Calculations on AlMg2Pd (P63/mmc) with DFT-HSE06 yield a unit cell volume of 144.2 Å³ and a number of atoms in the cell of 8.
With r²SCAN+rVV10, we obtain for MoSTe (R3m) a unit cell volume (hexagonal axes, Z = 3) of 193.0 Å³.